Formula; Symmetry; Functional; Result
tetragonal La4Al; I4/m; r2SCAN; elastic tensor component C16 -2.7 GPa
Pd4B; C2/c; r2SCAN; "elastic tensor component C11 228 GPa; elastic tensor component C12 149 GPa; elastic tensor component C13 138 GPa; elastic tensor component C22 234 GPa; elastic tensor component C23 145 GPa; elastic tensor component C33 212 GPa"